DFT results

Cr6MgP4 (space group P-6m2)
functional: r2SCAN
log moment slope with log volume: 1.67
hydrostatic bulk modulus: 102 GPa

BrCl3PbSn (space group Cmcm)
functional: r2SCAN+rVV10
volume: 34.7 Å³ per atom

WMo3S8 (space group P-6m2), at 300 K
functional: r2SCAN+rVV10
cubic forces at classical thermal displacements percent of harmonic: 12
four phonon percent of heat carrying phonons scattering: 3
tunnelling percent of conductivity: 0.00

CuAl2-type Ta2Ni (space group I4/mcm), at 300 K
functional: r2SCAN
cubic forces at classical thermal displacements percent of harmonic: 11
four phonon percent of heat carrying phonons scattering: 5
tunnelling percent of conductivity: 0.00

AlAu3In (space group P21/m)
functional: r2SCAN
elastic constant (C44): 15.4 GPa
elastic constant (C55): 10.9 GPa
elastic constant (C66): 15.9 GPa
elastic constant (C15): 2.5 GPa
elastic constant (C25): -8.4 GPa
elastic constant (C35): -9.3 GPa

dinickel boride (Ni2B) (space group I4/mcm)
functional: r2SCAN
density: 8.32 g/cm³
energy above competing phases: -20 meV/atom
cohesive energy: 5.45 eV/atom
states at Fermi level: 0.57 per eV per atom
measured: density = 8.03 g/cm³ (X-ray)

CaLa2Si2 (space group P4/mbm)
functional: r2SCAN
permittivity at 633 nm (ε1): 2.2
permittivity at 633 nm (ε2): 21

Pm-3m ThRh3(100) on I4/mmm Ca4Sb2O(001)
functional: r2SCAN+rVV10
shortest distance across: 2.58 Å
interface dipole: 1.78 eV

Cl6K4Mg (space group R-3c)
functional: r2SCAN+rVV10 shifted to the HSE06 gap
onset of direct absorption at 1 per μm: 6.54 eV
calculated onset above band gap: 0.05 eV
onset of direct absorption at 10 per μm: 7.29 eV
direct absorption at 589 nm: 0.00 per μm
efficiency of an ideal solar cell 0.5 μm thick by direct absorption: 0.0 %

Ta17.3Y9.3Zr5.4O68 glass
functional: r2SCAN+rVV10
remark: a learned potential made the glass
density: 7.040 g/cm³
Young's modulus: 108.720 GPa
mean coordination of the cations: 6.289
mean bond length: 2.114 Å
formation energy: -3.389 eV/atom

C14H16O4S (space group P-1)
functional: HSE06
calculated least direct gap: 4.34 eV
calculated band gap with spin-orbit coupling: 4.31 eV

stannic sulfide (SnS2) (space group Fdd2)
functional: a photodiode's simulation (drift-diffusion, with HSE06's gap and AMSET on r2SCAN's bands)
photodiode bandwidth: 2.43 GHz
bandwidth-efficiency product: 2.43 GHz
saturation current density: 105.0 A/cm²
quantum efficiency at 248 nm: 100 %